Crystal	Space group	Method	Real part of the dielectric constant at a wavelength of 633 nm	ε″(633 nm)
IrSn₃Ge	C2/m, #12	r2SCAN meta-GGA	4.9	35
YZrRu₂	P4/mmm, #123	r2SCAN meta-GGA	0.63	20
CaYZn₄	Immm, #71	r2SCAN meta-GGA	-9.9	8.2
Ba2SrSnO	Imma	r2SCAN+rVV10	5.9	11
Sr₂AlGe	Amm2, #38	r2SCAN meta-GGA	3.9	16
Pd2AgAu	Imma	r2SCAN meta-GGA	-7.4	16
NiSn₄	Ccce, #68	r2SCAN meta-GGA	-20	38
Y₃Si₅	Fdd2, #43	r2SCAN meta-GGA	6.4	23
Y₂ScPtAu₂In₃	Amm2, #38	r2SCAN meta-GGA	2.6	22
Mg2CoGa8	P4/mmm	r2SCAN meta-GGA	-25	43
Fe6AlSi	P4/mmm	r2SCAN meta-GGA	-11	28
Ca₅Zn₄	C2/m, #12	r2SCAN meta-GGA	-12	5.9